{"formula": "Se2V", "sg": "P-3m1", "xc": "DFT-HSE06", "remark": "not the ground state; doubtful", "magnetic moment per formula unit [μB]": 1.12}
{"formula": "BBe12C5", "sg": "P-3m1", "xc": "DFT-PBEsol", "magnetic moment per formula unit [μB]": 0.00}